First-principles data

At the r²SCAN level, La2Ir5Si4 (space group Fmmm) shows a Bader volume averaged over La sites of 20.4 Å3, a Bader volume averaged over Ir sites of 22.0 Å3 and a Bader volume averaged over Si sites of 11.4 Å3.
According to r²SCAN, iron nickel platinum nitride (FeNi$_{2}$PtN) (space group #123) has a Bader volume averaged over Fe sites of 9.0 Å3, a Bader volume averaged over Ni sites of 9.5 Å3, a Bader volume averaged over Pt sites of 19.2 Å3 and a Bader volume averaged over N sites of 8.0 Å3.